Computed values

With r2SCAN+rVV10, we obtain for the Cr3C2(100) (Pnma)/InSe(0001) (R3m) interface (remark: this method failed a lab check: work of separation) a work of separation W_sep of 1.60 J m-2.